Calculated properties

formula; symmetry; functional; remark; total magnetization [μB per formula unit]
RaBa2AsAt3; Pmmm; DFT-r2SCAN; -; 0.00
CrNiPdPt; I-4m2, no. 119; DFT-r2SCAN; -; 0.00
Ba2YbSeO6; Fm-3m, no. 225; DFT-r2SCAN; -; 0.00
FePt2Cd; P4/mmm, no. 123; DFT (LDA); other calculations of this phase find no net moment; 3.39
Pd5GeSb; P63cm, no. 185; DFT-r2SCAN; -; 0.00
KCuTe; P63/mmc, no. 194; r²SCAN+rVV10; -; 0.00
MoNi3Pt12; P4/mmm, no. 123; DFT-r2SCAN; -; 0.00
Co5Ga; Cmmm; optB88-vdW; -; 6.49
HgIn; P-3m1, no. 164; r²SCAN+rVV10; -; 0.00
Mn6ZnGaSn4; P6/mmm; optB86b-vdW; another spin order may be lower; 13.70
Rb2FeO3; C2/m, no. 12; r²SCAN+U; -; 0.00
Cs2Li3Br5; C2/m; r²SCAN+rVV10; -; 0.00
Sr2Pb; Pnma; DFT-r2SCAN; -; 0.00
alpha-TiCl3; -; optB86b-vdW; -; 1.00
BaCa2Zn4ON4; R-3m; DFT-r2SCAN; -; 0.00
KPt3P; P4/nmm; DFT-r2SCAN; -; 0.00